First-principles data

Ca5CdO6 in C2/m by r²SCAN → elastic tensor component C<sub>44</sub> 74.7 GPa, elastic tensor component C<sub>55</sub> 75.2 GPa, elastic tensor component C<sub>66</sub> 74.5 GPa, elastic tensor component C<sub>15</sub> -0.1 GPa, elastic tensor component C<sub>25</sub> 0.4 GPa, elastic tensor component C<sub>35</sub> 0.3 GPa
FeCoSi2 in P4/mmm by r²SCAN → min. optical phonon freq. at Γ (imag. as negative) 184.4 cm^-1
silicon titanium oxide glass (Ti/(Si+Ti) = 0.11) by r2SCAN+rVV10 (remark: a learned potential made the glass) → minimum thermal conductivity at 300 K (Cahill-Pohl model) 1.0 W/mK, high-temperature minimum thermal conductivity (Cahill model) 1.1 W/mK, longitudinal speed of sound 5.54 km/s, shear wave velocity 3.30 km/s
CsLi<sub>2</sub>TaSe<sub>4</sub> in Ama2, orthorhombic by r2SCAN+rVV10 shifted to the HSE06 gap → direct optical absorption onset E<sub>onset</sub> at 1 μm⁻¹ 3.27 eV, computed absorption onset relative to the band gap 0.25 eV, direct optical absorption onset E<sub>onset</sub> at 10 μm⁻¹ 3.52 eV, α<sub>dir</sub>(589 nm) 0.00 per μm, ideal solar cell efficiency η (thickness L = 0.5 μm, direct absorption) 2.2 %
Ni<sub>3</sub>AuP<sub>8</sub> in R-3, rhombohedral by r²SCAN → DOS at E<sub>F</sub> 0.30 per eV per atom
orthorhombic ErCoO<sub>3</sub>, evaluated at temperature T = 600 K by r2SCAN+U → κ<sub>L</sub> 5.1 W/mK, lattice thermal conductivity without isotope scattering 5.1 W/mK, phonon thermal conductivity for a grain size of 100 nm 3.8 W/mK, lattice component of thermal diffusivity 1.3 mm²/s, C<sub>V</sub> 3.80 MJ/(m³ K), C<sub>v</sub>-weighted anharmonic phonon linewidth as % of frequency 2.8
RbAu(N<sub>3</sub>)<sub>4</sub> in C2/c, monoclinic by r²SCAN → mean Bader basin volume V<sub>Bader</sub> of Rb 26.9 Å3, mean Bader basin volume V<sub>Bader</sub> of Au 21.9 Å3, mean Bader basin volume V<sub>Bader</sub> of N 14.7 Å3
Ag<sub>2</sub>MgP<sub>2</sub>S<sub>6</sub> in C2/c, monoclinic by r2SCAN+rVV10 → formation energy -0.6 eV per atom
BaSr<sub>2</sub>F<sub>8</sub> in Cm, monoclinic by r2SCAN shifted to the HSE06 gap → direct optical absorption onset E<sub>onset</sub> at 1 μm⁻¹ 3.11 eV, computed absorption onset relative to the band gap 0.04 eV, direct optical absorption onset E<sub>onset</sub> at 10 μm⁻¹ 3.42 eV, α<sub>dir</sub>(589 nm) 0.00 per μm, ideal solar cell efficiency η (thickness L = 0.5 μm, direct absorption) 3.3 %
CrNi<sub>3</sub>Sb<sub>4</sub> in P-3m1, trigonal by r²SCAN → Cr spin moment magnitude (with SOC) 3.38 μB, total spin moment (SOC included) 3.77 μB per formula unit
CuMg<sub>2</sub>GaTe<sub>4</sub> in I-42m, tetragonal by strained cells' stresses (r2SCAN) → longitudinal elastic modulus (AMSET input) 69 GPa
Zr8Pd3Zn in P4/mmm by r²SCAN → average net Bader charge per Pd atom -1.54 e, average net Bader charge per Zn atom -1.15 e
SrCrTeO<sub>6</sub> in P312, trigonal by HSE06 → computed band gap 2.9 eV
BaPdSeO<sub>6</sub> in P312, trigonal by r²SCAN → m<sub>n</sub>* parallel to the (001) plane 1.5 mₑ, electron effective mass along c 6.1 mₑ
Sc2IrCu in P4/mmm by r²SCAN → real part of the dielectric function at 633 nm -3.1, Im(ε) at 633 nm 10
Sc4CoRh2In in R-3m by r2SCAN + spin-orbit coupling → Co orbital magnetic moment (spin quantization axis along c) 0.044 μB, orbital contribution to the Co magnetic moment with spins oriented along the a axis 0.044 μB